Q: What does r²SCAN+rVV10 give for rhombohedral Ba$_2$RhAg (space group No. 160)?
A: The G is 4.9 GPa, the Young's modulus E is 13.5 GPa, the transverse contraction ratio is 0.39, the crystal density is 5.30 g/cm3, the bulk modulus B is 16.8 GPa and the elastic anisotropy (universal index) is 6.4.

Q: What does r²SCAN give for Ca3CdON2 (space group P4/mmm)?
A: The electron DOS effective mass is 1.7 m₀, the conduction band effective density of states N$_c$ at 300 K is 5.8e+19 per cm³, the spacing of the two lowest CBs is 2.87 eV, the effective mass of holes is 0.91 m₀, the valence-band density-of-states effective mass is 1.6 m₀ and the effective density of states in the valence band at 300 K is 5.2e+19 per cm³.

Q: What does r²SCAN give for monoclinic PO$_2$ (space group No. 11)?
A: The r²SCAN energy gap without spin-orbit interaction is 5.16 eV.

Task: estimate the GGA-PBEsol result for orthorhombic Ga$_2$In$_5$P$_7$ (space group No. 44) (remark: doubtful).
Answer: average high-frequency dielectric constant 11.35 and mean long-wavelength refractive index 3.369